First-principles data

F-43m AlP(110) on P-4m2 CdZnTe2(100) [zincblende (110)] by r2SCAN+rVV10 → work of separation W_sep 0.50 J m⁻², minimum distance across the interface d_min 2.50 Å, interface dipole Δ 0.19 eV
YCu₅(101̄0)/hexagonal CdS(101̄0) by r2SCAN+rVV10 (remark: this method failed a lab check: work of separation) → work of separation W_sep 1.69 J m⁻²
RbI(100)/hexagonal MoS₂(0001) by r2SCAN+rVV10 → work of separation W_sep 0.234 J m⁻², minimum distance across the interface d_min 3.57 Å, interface dipole Δ -0.167 eV
Ag₃PS₄(010)/BaF₂(111) by r2SCAN+rVV10 → work of separation W_sep 0.294 J m⁻², minimum distance across the interface d_min 2.42 Å, interface dipole Δ 0.565 eV
LaB₆(111)/ZnGa₂O₄(111) by r2SCAN+rVV10 (remark: this method failed a lab check: work of separation) → work of separation W_sep 1.97 J m⁻²
P63/mmc AgAlO2(11-20) on P63mc AlN(10-10) by r2SCAN+rVV10 → work of separation W_sep 2.45 J m⁻², minimum distance across the interface d_min 1.83 Å, interface dipole Δ -0.68 eV
F-43m TbNiSb(110) on P63/mmc MoTe2(0001) by r2SCAN+rVV10 → work of separation W_sep 0.778 J m⁻², minimum distance across the interface d_min 2.51 Å, interface dipole Δ -0.560 eV
NaH(100)/AlN(101̄0) by r2SCAN+rVV10 → work of separation W_sep 1.22 J m⁻², minimum distance across the interface d_min 1.72 Å, interface dipole Δ -2.97 eV
Pt₃Sn(111) bonded to zircon-structured HfSiO₄(101) by r2SCAN+rVV10 (remark: this method failed a lab check: a work of adhesion's change between two substrates) → work of separation W_sep 1.36 J m⁻², metal–substrate work of adhesion Wa (not exceeding 2σ_metal) 1.36 J m⁻², contact angle θ 102 deg
SrO(100)/tetragonal PbTiO₃(100) by r2SCAN+rVV10 → work of separation W_sep 1.15 J m⁻², minimum distance across the interface d_min 1.88 Å, interface dipole Δ -2.13 eV
FeSn(101̄0)/MgGeP₂(101) by r2SCAN+rVV10 (remark: this method failed a lab check: work of separation) → work of separation W_sep 0.996 J m⁻²
Pd₃Sn(111)/SrTe(100) by r2SCAN+rVV10 (remark: this method failed a lab check: work of separation) → work of separation W_sep 1.01 J m⁻²